Computed values

formula; space group; system; method; remark; result
NaRuO₃; Pnma; -; HSE06; -; theoretical lowest direct bandgap 1.42 eV
amorphous W51Y20Al17Ta12; -; -; r2SCAN; "a learned potential made the glass; some cells are partly ordered"; Kubo-Greenwood resistivity at room temperature 190 micro-ohm cm
I41/amd Sn(110) on P63/mmc CrSb(10-10); -; -; r2SCAN+rVV10; -; "work of separation 1.46 J m-2; smallest cross-interface atomic separation 2.76 Å; contact potential difference V_CPD -0.444 eV"
ZrB₁₂(110) (Fm3̄m) on a La₂Zr₂O₇(110) (Fd3̄m) substrate; -; -; r2SCAN+rVV10; -; "smallest cross-interface atomic separation 1.37 Å; interface dipole potential 1.21 eV"
lithium indium molybdate; C2/c; -; r2SCAN; -; "NN Mo–O separation 1.71 Å; NN Li–O separation 2.06 Å; NN In–O separation 2.10 Å"
marcasite-type ruthenium diarsenide; -; at a temperature of 300 K; r2SCAN; -; "frequency at 50% cumulative lattice thermal conductivity for 100 nm grains 148 cm-1; frequency at 90% cumulative lattice thermal conductivity for 100 nm grains 219 cm-1"
PbSn₀.₅Ti₀.₅O₃/Ba₀.₅Pb₀.₅TiO₃ heterojunction, strained to Ba₀.₅Pb₀.₅TiO₃ (001); -; -; a dielectric-dependent hybrid with spin–orbit coupling; this method failed a lab check: barrier for electrons; conduction band offset E_c(Ba₀.₅Pb₀.₅TiO₃) − E_c(PbSn₀.₅Ti₀.₅O₃) -0.548 eV
ZnNiF₄; Cmmm; -; r2SCAN+U; -; "ratio of bulk to shear moduli (K/G) 2.99; longitudinal acoustic velocity 5.99 km s⁻¹; transverse acoustic velocity 2.88 km s⁻¹; Debye-averaged speed of sound 3.24 km s⁻¹; Θ_D 430 K; minimal lattice thermal conductivity (k_min) 1.3 W/m·K"
HfTi₂Ni₄Sb₄; Ama2; -; MS2; doubtful: it includes the strain energy of another functional's geometry; formation enthalpy -0.60 eV atom⁻¹
Mg₂HfTiO₆; R3; uniaxial [0001] strain of -1.5%; HSE06+BSE; -; "exciton binding energy (lowest direct state) 1.168 eV; lowest bright exciton energy 4.451 eV; BSE refractive index at 589 nm 2.187"
W3MoS8; P-6m2; W vacancy, site 1a at 0 0 0; r2SCAN+rVV10 with HSE06 band edges; -; "transition level ε(0/-1) measured from the VBM 0.39 eV; transition level ε(0/-1) measured down from the CBM 0.92 eV; transition level ε(-1/-2) measured from the VBM 0.68 eV; transition level ε(-1/-2) measured down from the CBM 0.63 eV"
CrGe₂; Fmmm; -; HSE06; -; highest Γ-point phonon frequency of the simulation cell 329.3 cm-1
TaNbC₂; P6̄m2; C-site B (BC) (next to 3 Nb and 2 Ta), substitution level 1/16; r2SCAN; doubtful; DOS within ~0.4 eV of E_F 0.360 states/eV per atom
Ba₂FeInO₆; Fm3̄m; -; HSE06; -; theoretical bandgap energy 0.00 eV
Cs3CeAc2O6; C2/m; -; r2SCAN+U; -; "size of the spin moment per cerium atom with spin-orbit interaction included 0.92 μ_B; total spin moment (SOC included) 0.99 μB per formula unit"
CuC6O4N8H4; P-1; -; r2SCAN+rVV10; -; "vibrational Helmholtz energy A_vib at 50 K 159 meV per atom; vibrational Helmholtz energy A_vib at 100 K 158 meV per atom; vibrational Helmholtz energy A_vib at 200 K 150 meV per atom; vibrational Helmholtz energy A_vib at 298 K 138 meV per atom; vibrational Helmholtz energy A_vib at 600 K 77 meV per atom; vibrational Helmholtz energy A_vib at 1000 K -46 meV per atom"
Bi₂CuF₁₁; P1̄; -; r2SCAN+U; -; "theoretical lowest direct bandgap 0.39 eV; theoretical band gap with SOC 0.11 eV"
Sc₃P₂S; Immm; -; r2SCAN; -; formation enthalpy -1.90 eV atom⁻¹
InAlSe₂; I4/mcm; at a temperature of 300 K; r2SCAN+rVV10; -; "lattice thermal conductivity 2.8 W/m·K; isotopically pure lattice thermal conductivity 2.9 W/m·K; lattice contribution to the thermal conductivity with 100 nm grains 2.4 W/m·K; lattice thermal diffusivity α_L 1.9 mm²/s; C_V per unit volume 1.53 MJ/(m³ K); anharmonic phonon line width in % of frequency (heat-capacity-weighted average) 3.2"
XA-type Fe₂CoSi; -; -; RPA@PBEsol; doubtful: it includes the strain energy of another functional's geometry; formation enthalpy -0.30 eV atom⁻¹
Hf₃BN₂; Immm; -2.25% (001) biaxial strain, out-of-plane dimension fixed; r2SCAN; -; frequency of the lowest Γ-point optical mode (negative values denote imaginary frequencies) 134.3 cm-1
Li₂MnF₅; C2/c; neutral vacant Li site (VLi), 32-atom host supercell; HSE06; -; "average outward displacement of the defect's nearest neighbors 0.148 Å; displacement d_max of the most displaced host atom 0.378 Å"
Nb₃Ge₂; P4/mbm; -; PBEsol; -; formation enthalpy -0.50 eV atom⁻¹
Y4AsPSe2; P2/m; -; r2SCAN; -; "NN Y–P separation 2.79 Å; NN Y–As separation 2.83 Å; NN Y–Se separation 2.93 Å"
β-gallium oxide; -; Ga-site Sn paired with Ga-site Hf (SnGa–HfGa); PBE0; -; association energy (Hf_{Ga}⁺¹ + Sn_{Ga}⁺¹ ⇌ (Hf_{Ga}–Sn_{Ga})⁺², positive if bound) -0.43 eV
Ac₃Nb₂N₅S₂; I4/mmm; -; r2SCAN; -; r2SCAN E_g w/o SOC 0.24 eV
GaSb(100) (F4̄3m) on a CdSe(100) (F4̄3m) substrate, lattice match 3; -; -; r2SCAN+rVV10; -; min. cross-interface atomic distance 2.56 Å
TcNi₂B₂; Imm2; -; r2SCAN; -; bulk modulus K 288 GPa
K₃Zn₂F₇; I4/mmm; -; r2SCAN; -; specific heat at constant volume at 298 K 0.711 J g⁻¹ K⁻¹
TiTaCAs; P6̄m2; -; r2SCAN; -; "interband imaginary permittivity ε″ at 0.5 eV 57; interband imaginary permittivity ε″ at 0.75 eV 44; interband imaginary permittivity ε″ at 1 eV 38; interband imaginary permittivity ε″ at 1.25 eV 34; interband imaginary permittivity ε″ at 1.5 eV 29; interband imaginary permittivity ε″ at 2 eV 21"
La₃LuS₄TeSe; P1; -; PBEsol; -; bulk modulus K 42 GPa
CsWAsO₆; Ima2; -; HSE06; -; theoretical bandgap energy 3.81 eV